Simulation summary

Task: estimate the DFT-r2SCAN result for La4Ge3 in I-43d.
Answer: volume of the unit cell (Z = 4) 829.9 Å³ and volume per atom 29.64 Å³

Q: What does DFT-PBEsol give for Mg2AuAg in P4/mmm?
A: The volume of the unit cell (Z = 1) is 69.72 Å³.

Q: What does DFT-r2SCAN give for NiNb4P in P4/mcc?
A: The volume of the unit cell (Z = 2) is 187.2 Å³ and the volume per atom is 15.60 Å³.

Task: estimate the DFT-r2SCAN result for Hg3MgS4 in R3m.
Answer: volume of the unit cell (hexagonal axes) 605.5 Å³ and number of formula units Z 3

Q: What does DFT-r2SCAN give for Zr2B in C2/m?
A: The volume of the unit cell is 203.4 Å³ and the number of atoms in the cell is 12.

Q: What does DFT-PBEsol give for LiCuO4 in Amm2?
A: The volume of the unit cell is 110.2 Å³ and the number of formula units Z is 2.

Task: estimate the DFT-PBEsol result for PbCuPt2 in Fm-3m.
Answer: volume of the unit cell (Z = 4) 260.8 Å³ and volume per atom 16.30 Å³

Task: estimate the PET-OMAD-S (machine-learned potential) result for Al2GaIn2Sb5 in I-4m2.
Answer: volume of the unit cell 621.8 Å³, number of formula units Z 2 and volume per atom 31.09 Å³

Task: estimate the DFT-r2SCAN result for MgP2O6 in C2/c.
Answer: volume of the unit cell 405.7 Å³ and number of formula units Z 4

Task: estimate the WC result for Li4SiCO6 in C2 (remark: doubtful: it relaxed to a cell whose proportions differ from the given one's by over 8%).
Answer: volume of the unit cell (Z = 2) 237.4 Å³ and volume per atom 9.891 Å³

Task: estimate the DFT-HSE06 result for Sn4Ni4Ru3FeMn4 in P-43m.
Answer: volume of the unit cell 231.3 Å³, number of formula units Z 1 and volume per atom 14.46 Å³

Q: What does DFT-PBEsol give for RhKBr6 in R-3?
A: The volume of the unit cell (hexagonal axes) is 641.3 Å³ and the number of formula units Z is 3.

Q: What does vdW-DF-cx give for Ba2C2Cl in C2/c?
A: The volume of the unit cell is 502.9 Å³, the number of formula units Z is 4 and the volume per atom is 25.14 Å³.

Q: What does DFT-r2SCAN give for Al2Cu in I4/mmm?
A: The volume of the unit cell (Z = 2) is 85.07 Å³.

Task: estimate the DFT-PBEsol result for SnTaSr2O6 in P4/mmm.
Answer: volume of the unit cell (Z = 1) 137.1 Å³

Q: What does HSE12s give for AlB2 in P6/mmm?
A: The volume of the unit cell is 25.21 Å³, the number of formula units Z is 1 and the volume per atom is 8.405 Å³.